DFT results

K5(NO2)(OH)4 [P1] was studied in the Bethe-Salpeter equation (on r2SCAN's bands), where its BSE binding energy of the lowest singlet exciton equals 3.847 eV and its S1–T1 exciton energy gap equals 1108.6 meV.
Au2O3 [Fdd2] (gap: G0W0) was studied in the Bethe-Salpeter equation (on r2SCAN's bands), where its BSE binding energy of the lowest singlet exciton equals 0.410 eV, its splitting between the lowest singlet and the first non-dark singlet equals 0.000 meV and its energy of the lowest singlet exciton relative to the lowest triplet equals 201.7 meV.
Within the Bethe-Salpeter equation (on r2SCAN's bands), arsenic pentachloride [Pmmn, no. 59] (gap: HSE06) is found to have a BSE binding energy of the lowest singlet exciton of 1.626 eV, an energy of the first bright exciton relative to the lowest singlet exciton of 791 meV, a total oscillator strength f_tot of the first bright exciton of 0.34 per nm³, an oscillator strength f of the lowest-energy bright exciton, maximized over light polarization of 1.0 per nm³ and an energy of the lowest singlet exciton relative to the lowest triplet of 314.2 meV.
CuPO2F2 [C2/m] was studied in the Bethe-Salpeter equation (on r2SCAN's bands), where its BSE binding energy of the lowest singlet exciton equals 1.840 eV and its energy of the lowest singlet exciton relative to the lowest triplet equals 1281.0 meV.
orthorhombic lead(II) fluoride was studied in the Bethe-Salpeter equation (on r2SCAN's bands), where its BSE binding energy of the lowest singlet exciton equals 0.783 eV, its energy of the first bright exciton relative to the lowest singlet exciton equals 0.000 meV, its total oscillator strength f_tot of the first bright exciton equals 0.25 per nm³, its oscillator strength f of the lowest-energy bright exciton, maximized over light polarization equals 0.8 per nm³ and its energy of the lowest singlet exciton relative to the lowest triplet equals 428.6 meV.
Be₂B₂O₅ [P2₁, no. 4] was studied in the Bethe-Salpeter equation (on r2SCAN's bands), where its BSE binding energy of the lowest singlet exciton equals 1.200 eV, its energy of the first bright exciton relative to the lowest singlet exciton equals 0.000 meV, its splitting between the lowest singlet and the first non-dark singlet equals 0.000 meV, its total oscillator strength f_tot of the first bright exciton equals 0.18 per nm³, its oscillator strength f of the lowest-energy bright exciton, maximized over light polarization equals 0.5 per nm³ and its energy of the lowest singlet exciton relative to the lowest triplet equals 232.4 meV.
Within the Bethe-Salpeter equation (on r2SCAN's bands), LiAlS2 [Pna21] is found to have a BSE binding energy of the lowest singlet exciton of 0.714 eV, an energy of the first bright exciton relative to the lowest singlet exciton of 0.000 meV, a total oscillator strength f_tot of the first bright exciton of 0.10 per nm³, an oscillator strength f of the lowest-energy bright exciton, maximized over light polarization of 0.3 per nm³ and an energy of the lowest singlet exciton relative to the lowest triplet of 152.5 meV.
cesium magnesium trichloride [P6₃/mmc, no. 194] was studied in the Bethe-Salpeter equation (on r2SCAN's bands), where its BSE binding energy of the lowest singlet exciton equals 0.853 eV, its energy of the first bright exciton relative to the lowest singlet exciton equals 241 meV, its splitting between the lowest singlet and the first non-dark singlet equals 241 meV, its total oscillator strength f_tot of the first bright exciton equals 9.01 per nm³, its oscillator strength f of the lowest-energy bright exciton, maximized over light polarization equals 13.5 per nm³ and its energy of the lowest singlet exciton relative to the lowest triplet equals 175.5 meV.